At the GGA-PBEsol level, AgCu₂InS₄ (space group I4̄2m) shows a lowest ω_opt(Γ) (< 0 if imaginary) of 65.31 cm⁻¹, an ab-plane electron-phonon resistivity at room temperature of 39.71 micro-ohm cm, a phonon-induced electrical resistivity in the c direction at room temperature of 32.15 micro-ohm cm, an electron-phonon coupling strength λ of 0.389 and an electron mean free path (EMFP) at room temperature of 4.969 nm.

According to r2SCAN meta-GGA, CaYCuSe3 (space group P21/m) has a Vzz at the Cu nucleus of 1.23 ×10²¹ V/m², an asymmetry parameter of the electric field gradient at Cu of 0.36, a modulus of the copper nuclear quadrupole coupling e²Qq/h of 6.54 MHz and a highest pure quadrupole resonance frequency of copper of 3.34 MHz.

According to DFT-LDA, a tantalum atom occupying a hafnium lattice site in β-HfMo₂O₈ (space group C2/c) (substitution level 1/4) (remark: doubtful: the moment doesn't fit the electron count, so bands are partly filled on this k-mesh) has a calculated largest eigenvalue gap in the neighborhood of the Fermi level of 2.566 eV and a calculated energy gap between occupied and unoccupied states of 0.000 eV.

According to r2SCAN meta-GGA, ErTiSi (space group P4/nmm) has a real dielectric function ε1(633 nm) of 11 and an Im(ε) at 633 nm of 19.

At the r2SCAN meta-GGA level, Cu₂MgSbS₄ (space group I4̄2m) shows a N(EF) of 0.43 per eV per atom.

At the r2SCAN meta-GGA level, CaAu₁₂ (space group I4/mmm) shows a N(EF) of 0.23 per eV per atom.

At the HSE06 hybrid DFT level, the (100) surface plane of PbTe₂ (space group Pa3̄) (outermost layer Te, subsurface Pb, from the bulk band edges) shows a surface ionisation energy of 4.29 eV.

According to r2SCAN meta-GGA, Sr₂NiZn₆Ga (space group R3̄m) has a spectral reflectance R(λ) at 450 nm of 56 %, a spectral reflectance R(λ) at 550 nm of 56 %, a spectral reflectance R(λ) at 633 nm of 56 % and a spectral reflectance R(λ) at 650 nm of 56 %.